First-principles data

Q: What does r²SCAN+U give for NiO4PdZn in P2/m?
A: The ΔHf is -1.1 eV per atom.